{"compound": "Ni8Ga", "space_group": "I4/mmm", "method": "PBE", "largest atomic moment [μB]": 0.49, "magnetisation [T]": 0.39, "size of the spin polarisation at Fermi level [%]": 61, "lead of parallel spins over the best other order [meV per magnetic atom]": 15}
{"compound": "Ti5MnSb2", "space_group": "I4/mcm", "method": "r2SCAN", "largest atomic moment [μB]": 2.62, "magnetisation [T]": 0.11, "size of the spin polarisation at Fermi level [%]": 23}
{"compound": "YCo3Ni2", "space_group": "P6/mmm", "method": "PBE", "largest atomic moment [μB]": 1.57, "magnetisation [T]": 0.70, "size of the spin polarisation at Fermi level [%]": 73, "lead of parallel spins over the best other order [meV per magnetic atom]": 38}
{"compound": "inverse trirutile Mn2TeO6", "space_group": "P4_2/mnm", "method": "r2SCAN+U", "largest atomic moment [μB]": 3.42, "magnetisation [T]": 0.00, "lead of parallel spins over the best other order [meV per magnetic atom]": -24}